Crystal & Symmetry & Functional & Remark & Result \\
\hline
YNbPt2Sn2 & Pmn21 & r²SCAN with spin–orbit coupling & The undoped crystal's own electrons and holes change the coefficient by 10 μV/K or more up to 10¹⁸ per cm³ at 600 K and up to 10¹⁹ at 900 K, and the second set's often at heavier doping and lower temperature too. Those values, of which some even have their sign reversed, hang on the gap, and on giving electrons and holes the same relaxation time. HSE06 gives these bands a gap of 0.93 eV & undoped electrical conductivity over relaxation time at 300 K 1.2e-05 ×10¹⁸ per Ω m s; undoped electrical conductivity over relaxation time at 600 K 0.015 ×10¹⁸ per Ω m s; undoped electrical conductivity over relaxation time at 900 K 0.20 ×10¹⁸ per Ω m s \\
In$_{2}$Te$_{2}$Se & Cc & r²SCAN with spin–orbit coupling & - & intrinsic conductivity normalised by the scattering time τ along the axis of highest σ at 600 K 3.9e-05 ×10¹⁸ per Ω m s; intrinsic conductivity normalised by the scattering time τ along the axis of highest σ at 900 K 0.0034 ×10¹⁸ per Ω m s; second-largest eigenvalue of the σ/τ tensor at zero doping and 600 K 3.4e-05 ×10¹⁸ per Ω m s; second-largest eigenvalue of the σ/τ tensor at zero doping and 900 K 0.0033 ×10¹⁸ per Ω m s; relaxation-time-normalized conductivity at 600 K (undoped, third-highest principal value) 3.2e-05 ×10¹⁸ per Ω m s; relaxation-time-normalized conductivity at 900 K (undoped, third-highest principal value) 0.0028 ×10¹⁸ per Ω m s \\
YSeS & Immm & HSE06 with spin–orbit coupling & - & intrinsic σ/τ along the a axis at 600 K 6.5e-05 ×10¹⁸ per Ω m s; intrinsic σ/τ along the a axis at 900 K 0.0061 ×10¹⁸ per Ω m s; intrinsic b-axis conductivity normalised by the relaxation time τ at 600 K 0.00043 ×10¹⁸ per Ω m s; intrinsic b-axis conductivity normalised by the relaxation time τ at 900 K 0.040 ×10¹⁸ per Ω m s; ratio of c-axis electrical conductivity to relaxation time at 600 K without doping 2.1e-06 ×10¹⁸ per Ω m s; ratio of c-axis electrical conductivity to relaxation time at 900 K without doping 0.00020 ×10¹⁸ per Ω m s \\
SrAl$_{2}$Si$_{2}$ & P$\bar{3}$m1 & HSE06 with spin–orbit coupling & - & intrinsic σ/τ along the a axis at 300 K 11 ×10¹⁸ per Ω m s; intrinsic σ/τ along the a axis at 600 K 18 ×10¹⁸ per Ω m s; intrinsic σ/τ along the a axis at 900 K 26 ×10¹⁸ per Ω m s; ratio of c-axis electrical conductivity to relaxation time at 300 K without doping 3.2 ×10¹⁸ per Ω m s; ratio of c-axis electrical conductivity to relaxation time at 600 K without doping 5.4 ×10¹⁸ per Ω m s; ratio of c-axis electrical conductivity to relaxation time at 900 K without doping 8.5 ×10¹⁸ per Ω m s \\
CdIn$_{4}$P$_{4}$S & R3m & r²SCAN with spin–orbit coupling & The undoped crystal's own electrons and holes change the coefficient by 10 μV/K or more up to 10¹⁸ per cm³ at 900 K, and the second set's often at heavier doping and lower temperature too. Those values hang on the gap, and on giving electrons and holes the same relaxation time. r2SCAN usually makes a gap too narrow. HSE06 gives these bands a gap of 1.28 eV & intrinsic σ/τ along the a axis at 600 K 0.00045 ×10¹⁸ per Ω m s; intrinsic σ/τ along the a axis at 900 K 0.016 ×10¹⁸ per Ω m s; ratio of c-axis electrical conductivity to relaxation time at 600 K without doping 0.00037 ×10¹⁸ per Ω m s; ratio of c-axis electrical conductivity to relaxation time at 900 K without doping 0.013 ×10¹⁸ per Ω m s \\
SrIn$_{2}$P$_{2}$ & P6$_{3}$/mmc & r²SCAN with spin–orbit coupling & The undoped crystal's own electrons and holes change the coefficient by 10 μV/K or more up to 10¹⁸ per cm³ at 900 K, and the second set's often at heavier doping and lower temperature too. Those values hang on the gap, and on giving electrons and holes the same relaxation time. r2SCAN usually makes a gap too narrow. HSE06 gives these bands a gap of 1.03 eV & intrinsic σ/τ along the a axis at 600 K 0.00063 ×10¹⁸ per Ω m s; intrinsic σ/τ along the a axis at 900 K 0.022 ×10¹⁸ per Ω m s; ratio of c-axis electrical conductivity to relaxation time at 600 K without doping 0.0015 ×10¹⁸ per Ω m s; ratio of c-axis electrical conductivity to relaxation time at 900 K without doping 0.045 ×10¹⁸ per Ω m s \\
weberite-type Ag$_{2}$Te$_{2}$O$_{7}$ & - & HSE06 with spin–orbit coupling & - & undoped electrical conductivity over relaxation time at 600 K 0.025 ×10¹⁸ per Ω m s; undoped electrical conductivity over relaxation time at 900 K 0.35 ×10¹⁸ per Ω m s \\
Y$_{2}$CdGe$_{2}$ & P4/mbm & r²SCAN with spin–orbit coupling & The undoped crystal's own electrons and holes change the coefficient by 10 μV/K or more up to 10²¹ per cm³ at 300 K, up to 10²¹ at 600 K and up to 10²¹ at 900 K, and the second set's often at heavier doping and lower temperature too. Those values, of which some even have their sign reversed, hang on the overlap, and on giving electrons and holes the same relaxation time. r2SCAN can close a real gap. HSE06 gives these bands no gap & undoped electrical conductivity over relaxation time at 300 K 170 ×10¹⁸ per Ω m s; undoped electrical conductivity over relaxation time at 600 K 170 ×10¹⁸ per Ω m s; undoped electrical conductivity over relaxation time at 900 K 170 ×10¹⁸ per Ω m s \\
BiSb3S6 & P21/m & r²SCAN with spin–orbit coupling & The undoped crystal's own electrons and holes change the coefficient by 10 μV/K or more up to 10¹⁹ per cm³ at 900 K, and the second set's often at heavier doping and lower temperature too. Those values hang on the gap, and on giving electrons and holes the same relaxation time. r2SCAN usually makes a gap too narrow. HSE06 gives these bands a gap of 1.24 eV & intrinsic conductivity normalised by the scattering time τ along the axis of highest σ at 600 K 0.0021 ×10¹⁸ per Ω m s; intrinsic conductivity normalised by the scattering time τ along the axis of highest σ at 900 K 0.061 ×10¹⁸ per Ω m s; second-largest eigenvalue of the σ/τ tensor at zero doping and 600 K 0.0011 ×10¹⁸ per Ω m s; second-largest eigenvalue of the σ/τ tensor at zero doping and 900 K 0.027 ×10¹⁸ per Ω m s; relaxation-time-normalized conductivity at 600 K (undoped, third-highest principal value) 0.00039 ×10¹⁸ per Ω m s; relaxation-time-normalized conductivity at 900 K (undoped, third-highest principal value) 0.010 ×10¹⁸ per Ω m s \\
HfTiS4 & C2/m & HSE06 with spin–orbit coupling & - & intrinsic conductivity normalised by the scattering time τ along the axis of highest σ at 600 K 0.00038 ×10¹⁸ per Ω m s; intrinsic conductivity normalised by the scattering time τ along the axis of highest σ at 900 K 0.026 ×10¹⁸ per Ω m s; second-largest eigenvalue of the σ/τ tensor at zero doping and 600 K 0.00028 ×10¹⁸ per Ω m s; second-largest eigenvalue of the σ/τ tensor at zero doping and 900 K 0.020 ×10¹⁸ per Ω m s; relaxation-time-normalized conductivity at 600 K (undoped, third-highest principal value) 0.00027 ×10¹⁸ per Ω m s; relaxation-time-normalized conductivity at 900 K (undoped, third-highest principal value) 0.017 ×10¹⁸ per Ω m s \\
ThGa$_{2}$ & I4$_{1}$/amd & HSE06 with spin–orbit coupling & - & undoped electrical conductivity over relaxation time at 300 K 9.9 ×10¹⁸ per Ω m s; undoped electrical conductivity over relaxation time at 600 K 29 ×10¹⁸ per Ω m s; undoped electrical conductivity over relaxation time at 900 K 55 ×10¹⁸ per Ω m s \\
niobium diphosphide & C2/m & HSE06 with spin–orbit coupling & - & relaxation-time-normalized conductivity at 300 K (undoped, third-highest principal value) 6.5 ×10¹⁸ per Ω m s; relaxation-time-normalized conductivity at 600 K (undoped, third-highest principal value) 8.2 ×10¹⁸ per Ω m s; relaxation-time-normalized conductivity at 900 K (undoped, third-highest principal value) 11 ×10¹⁸ per Ω m s \\
CaBiCuS$_{3}$ & P2$_{1}$/m & r²SCAN with spin–orbit coupling & The undoped crystal's own electrons and holes change the coefficient by 10 μV/K or more up to 10¹⁹ per cm³ at 600 K and up to 10²⁰ at 900 K, and the second set's often at heavier doping and lower temperature too. Those values, of which some even have their sign reversed, hang on the gap, and on giving electrons and holes the same relaxation time. r2SCAN usually makes a gap too narrow. HSE06 gives these bands a gap of 1.22 eV & relaxation-time-normalized conductivity at 300 K (undoped, third-highest principal value) 2.6e-06 ×10¹⁸ per Ω m s; relaxation-time-normalized conductivity at 600 K (undoped, third-highest principal value) 0.0017 ×10¹⁸ per Ω m s; relaxation-time-normalized conductivity at 900 K (undoped, third-highest principal value) 0.020 ×10¹⁸ per Ω m s \\
TeSe4 & Cc & r²SCAN with spin–orbit coupling & The undoped crystal's own electrons and holes change the coefficient by 10 μV/K or more up to 10¹⁸ per cm³ at 600 K and up to 10¹⁹ at 900 K, and the second set's often at heavier doping and lower temperature too. Those values hang on the gap, and on giving electrons and holes the same relaxation time. r2SCAN usually makes a gap too narrow. HSE06 gives these bands a gap of 1.09 eV & undoped electrical conductivity over relaxation time at 600 K 0.010 ×10¹⁸ per Ω m s; undoped electrical conductivity over relaxation time at 900 K 0.16 ×10¹⁸ per Ω m s \\
CaBi$_{4}$S$_{7}$ & Cm & r²SCAN with spin–orbit coupling & The undoped crystal's own electrons and holes change the coefficient by 10 μV/K or more up to 10¹⁹ per cm³ at 900 K, and the second set's often at heavier doping and lower temperature too. Those values, of which some even have their sign reversed, hang on the gap, and on giving electrons and holes the same relaxation time. r2SCAN usually makes a gap too narrow. HSE06 gives these bands a gap of 1.00 eV & intrinsic conductivity normalised by the scattering time τ along the axis of highest σ at 600 K 0.0054 ×10¹⁸ per Ω m s; intrinsic conductivity normalised by the scattering time τ along the axis of highest σ at 900 K 0.12 ×10¹⁸ per Ω m s; second-largest eigenvalue of the σ/τ tensor at zero doping and 600 K 0.0041 ×10¹⁸ per Ω m s; second-largest eigenvalue of the σ/τ tensor at zero doping and 900 K 0.081 ×10¹⁸ per Ω m s; relaxation-time-normalized conductivity at 600 K (undoped, third-highest principal value) 0.00079 ×10¹⁸ per Ω m s; relaxation-time-normalized conductivity at 900 K (undoped, third-highest principal value) 0.012 ×10¹⁸ per Ω m s \\
BaAg$_{2}$GeTe$_{3}$S & P1 & HSE06 with spin–orbit coupling & - & undoped electrical conductivity over relaxation time at 300 K 3.7e-06 ×10¹⁸ per Ω m s; undoped electrical conductivity over relaxation time at 600 K 0.0054 ×10¹⁸ per Ω m s; undoped electrical conductivity over relaxation time at 900 K 0.077 ×10¹⁸ per Ω m s \\